Calculated properties

pyrite-type magnesium ditelluride
functional: PET-OMAD-S (machine-learned potential)
unit-cell volume (12 atoms): 342.6 Å³
volume per atom: 28.55 Å³

Be2Mn3O8 [R-3m]
functional: r2SCAN+U
unit cell volume (hexagonal axes, Z = 3): 340.9 Å³

ScSb2Se4Br [C2/m]
functional: DFT (r2SCAN)
conventional cell volume (16 atoms): 441.9 Å³

ZnAl3AsTe4 [P1]
functional: DFT (PBEsol)
cell volume V: 510.3 Å³
number of atoms in the cell: 18
volume per atom: 28.35 Å³

BeZrN2 [P3m1]
functional: DFT (r2SCAN)
unit-cell volume (Z = 1): 42.60 Å³
volume per atom: 10.65 Å³

Ge2W [I4/mmm]
functional: hybrid DFT (HSE06)
unit cell volume (Z = 2): 89.62 Å³

CuTiSbS4 [Pnma]
functional: r2SCAN+rVV10
unit cell volume: 562.8 Å³
number of formula units Z: 4

tungsten mononitride [P63mc]
functional: DFT (PBE)
conventional cell volume: 47.43 Å³
number of atoms in the cell: 4

Co2Be9Al [P-4m2]
functional: DFT (r2SCAN)
unit-cell volume (Z = 1): 100.4 Å³

Ba2SeS [R-3m]
functional: DFT (r2SCAN)
unit-cell volume (hexagonal axes, 12 atoms): 418.6 Å³

Cs2AgSbCl6 double perovskite [Fm-3m]
functional: CHGNet 0.3.0 (machine-learned potential)
cell volume (40 atoms): 1273 Å³
volume per atom: 31.83 Å³

AlB7P8 [Imm2]
functional: PBE+D3(BJ)
volume of the conventional unit cell: 518.5 Å³
number of formula units Z: 2

BaPtAl2 [Cmcm]
functional: hybrid DFT (HSE06)
conventional cell volume (Z = 4): 390.2 Å³

TiCo6Al6 [Immm]
functional: DFT (r2SCAN)
cell volume: 336.7 Å³
number of atoms in the cell: 26

Sc2Cd2C [R-3m]
functional: DFT (r2SCAN)
unit cell volume (hexagonal axes): 284.9 Å³
number of atoms in the cell: 15

HfPdSi [Pnma]
functional: hybrid DFT (HSE06)
conventional cell volume: 192.6 Å³
number of formula units Z: 4
volume per atom: 16.05 Å³

Au2PdIn [I-4m2]
functional: DFT (r2SCAN)
unit cell volume: 139.8 Å³
number of atoms in the cell: 8
volume per atom: 17.47 Å³

GeHfO3 [R3m]
functional: hybrid DFT (HSE06)
unit cell volume (hexagonal axes, Z = 3): 208.8 Å³

RbAlIn2I6 [R3]
functional: PET-MAD-S 1.6 (machine-learned potential)
unit cell volume (hexagonal axes, Z = 3): 1325 Å³
volume per atom: 44.17 Å³

CaSO4 [F-43m]
functional: DFT (PBE)
volume of the unit cell: 621.3 Å³
number of formula units Z: 4

CdGePBi [I212121]
functional: r2SCAN+D3(BJ)
unit cell volume: 438.4 Å³
number of formula units Z: 4
volume per atom: 27.40 Å³

RuNi3SiGe [P-6m2]
functional: DFT (r2SCAN)
unit-cell volume: 71.64 Å³
number of atoms in the cell: 6

LaIO4 [C2221]
functional: r2SCAN+rVV10
cell volume V (24 atoms): 379.7 Å³

CuGaC4N4 [P-43m]
functional: DFT (PBEsol)
unit cell volume: 194.5 Å³
number of formula units Z: 1